Computed values

## high-pressure delta-vanadium(V) oxide
r²SCAN results
energy above the convex hull: 49 meV per atom
atomization energy per atom: 5.79 eV/atom
ρ: 4.23 g/cc
measured: V2O5 (Pmmn): density = 3.357 g/cm³; V2O5 (orthorhombic, Pmmn): cohesive energy = 3802 kJ/mol (atomization energy at 0 K)

## In3S4 (space group I41/amd), Cd substituting for In (6-fold site), 1 in 12
PBEsol results
ΔE_sub: -0.5 eV

## Sc2MoPt9 (space group P4/mmm)
r²SCAN results
computed energy gap including spin-orbit interaction: 0.00 eV

## bromine (Br) (space group I4/m, tetragonal)
B1WC results
computed E_g: 2.7 eV

## rubidium lead yttrium chloride RbPbYCl6 (space group P-31c, trigonal)
r2SCAN+rVV10 results
electric field gradient V_zz at Rb: 0.73 ×10²¹ V/m²
asymmetry parameter η of the Rb EFG tensor: 0.00
absolute value of eQV_zz/h at the rubidium nucleus: 2.37 MHz
max. NQR freq. (Rb): 1.18 MHz
electric field gradient V_zz at Pb: 5.08 ×10²¹ V/m²
asymmetry parameter η of the Pb EFG tensor: 0.00

## yttrium tetraboride (YB4) (space group P4/mbm, tetragonal), migration of the B vacancy, path: the easiest
r2SCAN on a learned potential's paths results
migration barrier: 0.76 eV

## La3Zn3Ge2SbO14(10-10) surface (space group P321, trigonal), O termination above La, from the bulk band edges
HSE06 results
E_vac − E_VBM: 7.0 eV

## post-titanite CaGe2O5(201) surface
r²SCAN results
E_vac − E_VBM: 7.0 eV